When Sb5Te4 in C2/m, monoclinic is calculated with r2SCAN, the E_form is -0.06 eV/atom.

We ran PBEsol on YTh3 in P-6m2, hexagonal and found that its E_form is 0.02 eV/atom.

We ran SCAN on LaTiNO2 in I212121 (remark: doubtful: it includes the strain energy of another functional's geometry) and found that its E_form is -3.09 eV/atom.

We ran r²SCAN+rVV10 on Rb4PbBr6 in R-3c, rhombohedral and found that its E_form is -1.75 eV/atom.

When Ga2AlN3 in Cmc21, orthorhombic is calculated with r2SCAN, the E_form is -0.98 eV/atom.

We ran r²SCAN+U on NiMn2F6 in P42/mnm, tetragonal and found that its E_form is -2.74 eV/atom.

We ran r²SCAN+rVV10 on Na3GdBr6 in R-3, rhombohedral and found that its E_form is -1.90 eV/atom.

When Li2TlAlO4 in I-42m, tetragonal is calculated with r2SCAN, the E_form is -2.09 eV/atom.

We ran r2SCAN on Li3BiBrCl5 in P1, triclinic and found that its E_form is -1.64 eV/atom.

When BaZn2As2 in P4/mmm is calculated with r²SCAN+rVV10, the E_form is -0.63 eV/atom.

When ScIrAs in P-62m is calculated with PBE, the E_form is -0.96 eV/atom.

When Ca3PN in Pnma is calculated with HSE06, the E_form is -1.10 eV/atom.